First-principles data

| Compound | Space group | Method | Result |
|---|---|---|---|
| Ag5Zn4Ga | P4/mmm | r²SCAN | field gradient Vzz (Ga) -1.77 ×10²¹ V/m²; field gradient's asymmetry (Ga) 0.00; quadrupole coupling size (Ga) 7.31 MHz; highest NQR line (Ga) 3.65 MHz |
| Ce2MgGe2 | P4/mbm | r²SCAN | field gradient Vzz (Mg) -0.24 ×10²¹ V/m²; field gradient's asymmetry (Mg) 0.04; quadrupole coupling size (Mg) 1.15 MHz; highest NQR line (Mg) 0.346 MHz; field gradient Vzz (Ge) -10.1 ×10²¹ V/m²; field gradient's asymmetry (Ge) 0.89 |
| La3Zn | P4/mmm | r²SCAN | field gradient Vzz (Zn) -1.33 ×10²¹ V/m²; field gradient's asymmetry (Zn) 0.00; quadrupole coupling size (Zn) 3.93 MHz; highest NQR line (Zn) 1.18 MHz |
| CuGaHfSe3 | Cmcm | r²SCAN | field gradient Vzz (Ga) 1.28 ×10²¹ V/m²; field gradient's asymmetry (Ga) 0.05; quadrupole coupling size (Ga) 5.28 MHz; highest NQR line (Ga) 2.64 MHz; field gradient Vzz (Cu) -0.65 ×10²¹ V/m²; field gradient's asymmetry (Cu) 0.23 |
| YCr(BO3)2 | R-3 | r²SCAN+U | field gradient Vzz (Y) -6.27 ×10²¹ V/m²; field gradient's asymmetry (Y) 0.00; field gradient Vzz (Cr) -0.54 ×10²¹ V/m²; field gradient's asymmetry (Cr) 0.00; quadrupole coupling size (Cr) 1.96 MHz; highest NQR line (Cr) 0.979 MHz |
| Eu6IO12 | R-3 | r²SCAN | field gradient Vzz (I) 0.77 ×10²¹ V/m²; field gradient's asymmetry (I) 0.00; quadrupole coupling size (I) 12.8 MHz; highest NQR line (I) 3.83 MHz |
| V2CrCoIr2Al2 | P-4m2 | r²SCAN | field gradient Vzz (V) -1.18 ×10²¹ V/m²; field gradient's asymmetry (V) 0.54; quadrupole coupling size (V) 1.49 MHz; highest NQR line (V) 0.309 MHz; field gradient Vzz (Cr) -0.56 ×10²¹ V/m²; field gradient's asymmetry (Cr) 0.00 |
| La6Sn2ON | Fm-3m | r²SCAN+rVV10 | field gradient Vzz (La) -19.7 ×10²¹ V/m²; field gradient's asymmetry (La) 0.00; quadrupole coupling size (La) 98.2 MHz; highest NQR line (La) 21.0 MHz; field gradient Vzz (Sn) 0.00 ×10²¹ V/m²; field gradient Vzz (O) 0.00 ×10²¹ V/m² |